Computed values

| formula | space group | theory | result |
|---|---|---|---|
| Ta₂MgK₂O₇ | #166 | HSE06 | computed least direct gap 5.06 eV; density 4.09 g/cm³; energy above competing phases 175 meV/atom |
| AuIr | #187 | r2SCAN | Drude plasma energy (along c) 6.356 eV; resistivity times mean free path, ρλ (mean over directions) 6.618 10⁻¹⁶ Ω m²; resistivity times mean free path, ρλ (in the basal plane) 6.933 10⁻¹⁶ Ω m²; resistivity times mean free path, ρλ (along c) 6.066 10⁻¹⁶ Ω m² |